Computed values

[DFT-r2SCAN] SrRuIrSn₂ in P4/nmm: mean Bader charge (Sr) = 1.43 e, mean Bader charge (Ru) = -0.74 e, mean Bader charge (Ir) = -1.43 e, mean Bader charge (Sn) = 0.38 e
[r2SCAN+U] Ba₂BiCu₃O₆ in P4/mmm: mean Bader charge (Ba) = 1.54 e, mean Bader charge (Bi) = 1.93 e, mean Bader charge (Cu) = 0.87 e, mean Bader charge (O) = -1.27 e